First-principles data

r2SCAN+rVV10 run on BaTeO3 (P21/c) finished: average Bader volume of Ba = 23.9 Å³, average Bader volume of Te = 18.6 Å³, average Bader volume of O = 15.5 Å³
r2SCAN+U run on Cs2RbTiF6 (P-1) finished: average Bader volume of Cs = 35.8 Å³, average Bader volume of Rb = 23.7 Å³, average Bader volume of Ti = 8.0 Å³, average Bader volume of F = 16.3 Å³